First-principles data

* Sc2Ti2CdSb in I4mm, no. 107: GGA-PBEsol density of states N(E) averaged over approximately EF ± 0.2 eV 1.579 states/eV per atom, spin polarisation in the vicinity of the Fermi level -4.89 %, largest on-site spin moment 0.197 Bohr magnetons
* Ti3Sn in Pm-3m, no. 221, -0.5% uniaxial deformation along [111]: GGA-PBEsol density of states N(E) averaged over approximately EF ± 0.2 eV 1.455 states/eV per atom, E_strained − E_unstrained 0.299 meV per atom, uniaxial stress (tension positive) -1.120 GPa
* Mo3Cu2Al3 in P3m1, no. 156: revTPSS density of states N(E) averaged over approximately EF ± 0.2 eV 0.640 states/eV per atom
* Ba2PdGe in R3m, no. 160: optB86b-vdW density of states N(E) averaged over approximately EF ± 0.2 eV 0.639 states/eV per atom, average band velocity magnitude at EF 3.164 10⁵ m/s
* PbSnZn2Te4 in R3m: HSE density of states N(E) averaged over approximately EF ± 0.2 eV 0.110 states/eV per atom
* AgF2 in Cmce, no. 64, +1.5% (010) biaxial strain, out-of-plane dimension fixed: HSE06+D3(BJ) density of states N(E) averaged over approximately EF ± 0.2 eV 0.369 states/eV per atom, E_strained − E_unstrained 2.588 meV per atom, average in-plane normal stress (+ tensile, − compressive) 1.959 GPa
* Zr2MoTiSi4 in Pm, no. 6: r²SCAN density of states N(E) averaged over approximately EF ± 0.2 eV 0.495 states/eV per atom
* LaRu2Al2 in I4/mmm, no. 139: HSE density of states N(E) averaged over approximately EF ± 0.2 eV 0.331 states/eV per atom
* Sb4SeTe5 in C2/m: LDA density of states N(E) averaged over approximately EF ± 0.2 eV 0.332 states/eV per atom
* TiVRuSn (110) in F-43m, no. 216, d_slab = 11.1 Å: LDA density of states N(E) averaged over approximately EF ± 0.2 eV 0.947 states/eV per atom, spin polarisation in the vicinity of the Fermi level 20.52 %, largest on-site spin moment 2.053 Bohr magnetons
* TaAu3Zn2 in P4/mmm, no. 123, same cell size and shape as TaCu3Zn2: HSE density of states N(E) averaged over approximately EF ± 0.2 eV 0.266 states/eV per atom
* Mg6Pd2Ga in P-3m1, no. 164: HSE density of states N(E) averaged over approximately EF ± 0.2 eV 0.247 states/eV per atom
* Mg3YLu2Co2Au in Amm2, no. 38, same cell size and shape as Mg3YLu2Ir2Au: vdW-DF-C09 density of states N(E) averaged over approximately EF ± 0.2 eV 0.803 states/eV per atom
* TiIrRhIn in I-4m2: SCAN+rVV10 density of states N(E) averaged over approximately EF ± 0.2 eV 0.268 states/eV per atom, average band velocity magnitude at EF 6.919 10⁵ m/s
* MoPd3Si2 in P4/mmm, no. 123: LDA density of states N(E) averaged over approximately EF ± 0.2 eV 0.629 states/eV per atom
* TiCo2Ga in Fm-3m: AM05 density of states N(E) averaged over approximately EF ± 0.2 eV 0.598 states/eV per atom, average band velocity magnitude at EF 2.623 10⁵ m/s, spin polarisation in the vicinity of the Fermi level 42.63 %, arithmetic mean of the Voigt and Reuss shear moduli 87.71 GPa, VRH Young's modulus 229.7 GPa, elastic tensor component C11 268.4 GPa
* Zr4RhIn in P4/mmm, no. 123: r²SCAN+D3(BJ) density of states N(E) averaged over approximately EF ± 0.2 eV 0.653 states/eV per atom
* Sn2Si2CGe3 in Amm2, no. 38, under uniaxial strain of -4.5% in the [001] direction, other dimensions fixed: LDA (remark: doubtful: the k-mesh, or the interpolation on it, may be too coarse) density of states N(E) averaged over approximately EF ± 0.2 eV 0.148 states/eV per atom
* NbCu7 in Fm-3m, no. 225: HISS density of states N(E) averaged over approximately EF ± 0.2 eV 0.245 states/eV per atom, spin polarisation in the vicinity of the Fermi level -13.56 %, largest on-site spin moment 1.645 Bohr magnetons
* Sc2Ni2Ge in Immm, +3% biaxial strain in the (010) plane: GGA-PBEsol density of states N(E) averaged over approximately EF ± 0.2 eV 0.745 states/eV per atom, E_strained − E_unstrained 18.50 meV per atom, average in-plane normal stress (+ tensile, − compressive) 6.227 GPa
* W2Ru3Pt3 in P-6m2, no. 187: GGA-PBEsol density of states N(E) averaged over approximately EF ± 0.2 eV 0.647 states/eV per atom, arithmetic mean of the Voigt and Reuss shear moduli 158.7 GPa, VRH Young's modulus 411.0 GPa, elastic tensor component C11 525.9 GPa, elastic tensor component C12 240.0 GPa, elastic tensor component C13 212.2 GPa
* ordered TiTa0.5Nb1.5 (001) in P-1, no. 2, d_slab = 13.8 Å: vdW-DF-cx density of states N(E) averaged over approximately EF ± 0.2 eV 1.531 states/eV per atom
* Ta2CrIr in P4/mmm, no. 123: AM05 density of states N(E) averaged over approximately EF ± 0.2 eV 0.704 states/eV per atom, average band velocity magnitude at EF 3.813 10⁵ m/s
* FeCo2Pb in Fm-3m, no. 225: GGA-PBEsol density of states N(E) averaged over approximately EF ± 0.2 eV 1.358 states/eV per atom, average band velocity magnitude at EF 1.768 10⁵ m/s, spin polarisation in the vicinity of the Fermi level -72.36 %, arithmetic mean of the Voigt and Reuss shear moduli 34.25 GPa, VRH Young's modulus 95.97 GPa, elastic tensor component C11 184.6 GPa